When crystalline Nb3Zn on amorphous ZrO2 with 4.5 O/nm² between them is calculated with r2SCAN (remark: a learned potential made the glass), the work function of the parted electrode is 5.063 eV and the unrelaxed work of separation is 3.555 J/m². When the interface between crystalline Ti3W and amorphous HfO2, with 7 O/nm² at the interface is calculated with r2SCAN (remark: a learned potential made the glass), the work function of the parted electrode is 4.319 eV and the unrelaxed work of separation is 3.029 J/m². When the interface between crystalline Ta3Ir and amorphous HfSiO4, with 4.5 O/nm² at the interface is calculated with r2SCAN (remark: a learned potential made the glass), the work function of the parted electrode is 4.739 eV and the unrelaxed work of separation is 1.933 J/m². We ran r2SCAN on the interface between Hf3In and amorphous ZrO2 (remark: a learned potential made the glass) and found that its work function of the parted electrode is 3.590 eV and its unrelaxed work of separation is 3.339 J/m². When the interface between crystalline Ag3Cd and amorphous HfO2, with 4.5 O/nm² at the interface is calculated with r2SCAN (remark: a learned potential made the glass), the work function of the parted electrode is 5.185 eV and the unrelaxed work of separation is 2.965 J/m². When the interface between Zr3Ni and amorphous Al2O3 is calculated with r2SCAN (remark: a learned potential made the glass), the work function of the parted electrode is 3.398 eV and the unrelaxed work of separation is 3.572 J/m². We ran r2SCAN on the interface between largely disordered PtZr and amorphous Al2O3, with 4.5 O/nm² at the interface (remark: a learned potential made the glass) and found that its work function of the parted electrode is 3.904 eV. When the interface between Pt3Ca and amorphous ZrO2 is calculated with r2SCAN (remark: a learned potential made the glass), the work function of the parted electrode is 2.845 eV and the unrelaxed work of separation is 2.387 J/m². We ran r2SCAN on crystalline HfYN2 on amorphous ZrO2 with 7 O/nm² between them (remark: a learned potential made the glass) and found that its work function of the parted electrode is 4.622 eV. We ran r2SCAN on crystalline Nb3VC4 on amorphous Al2O3 with 4.5 O/nm² between them (remark: a learned potential made the glass) and found that its work function of the parted electrode is 4.923 eV. When the interface between Cr3Si and amorphous HfO2 is calculated with r2SCAN (remark: a learned potential made the glass), the work function of the parted electrode is 4.201 eV and the unrelaxed work of separation is 1.918 J/m². When the interface between largely disordered Mg3Mo and amorphous Al2O3 is calculated with r2SCAN (remark: a learned potential made the glass), the work function of the parted electrode is 3.593 eV and the unrelaxed work of separation is 2.518 J/m². When the interface between Cd and amorphous Al2O3 is calculated with r2SCAN (remark: a learned potential made the glass), the work function of the parted electrode is 3.88 eV and the unrelaxed work of separation is 0.479 J/m². We ran r2SCAN on crystalline AuTa on amorphous HfSiO4 with 7 O/nm² between them (remark: a learned potential made the glass) and found that its work function of the parted electrode is 5.562 eV and its unrelaxed work of separation is 1.847 J/m². We ran r2SCAN on the interface between Mo3Hf and amorphous Al2O3 (remark: a learned potential made the glass) and found that its work function of the parted electrode is 3.659 eV and its unrelaxed work of separation is 2.866 J/m². We ran r2SCAN on Ta3Rh on amorphous ZrO2 (remark: a learned potential made the glass) and found that its work function of the parted electrode is 4.068 eV and its unrelaxed work of separation is 3.424 J/m². We ran r2SCAN on the interface between Pt3Mo and amorphous HfO2 (remark: a learned potential made the glass) and found that its work function of the parted electrode is 4.889 eV and its unrelaxed work of separation is 1.799 J/m². When the interface between largely disordered Ca3Pd and amorphous HfO2, with 2 O/nm² at the interface is calculated with r2SCAN (remark: a learned potential made the glass), the work function of the parted electrode is 2.949 eV and the unrelaxed work of separation is 3.152 J/m². When the interface between crystalline Hf3TiN4 and amorphous HfO2, with 2 O/nm² at the interface is calculated with r2SCAN (remark: a learned potential made the glass), the work function of the parted electrode is 4.778 eV and the unrelaxed work of separation is 4.417 J/m². When Ni3Be on amorphous HfSiO4 is calculated with r2SCAN (remark: a learned potential made the glass), the work function of the parted electrode is 4.409 eV and the unrelaxed work of separation is 1.359 J/m². When the interface between NiPt and amorphous ZrO2 is calculated with r2SCAN (remark: a learned potential made the glass), the work function of the parted electrode is 4.812 eV and the unrelaxed work of separation is 1.805 J/m². When the interface between BiTi and amorphous ZrO2 is calculated with r2SCAN (remark: a learned potential made the glass), the work function of the parted electrode is 3.765 eV and the unrelaxed work of separation is 1.215 J/m².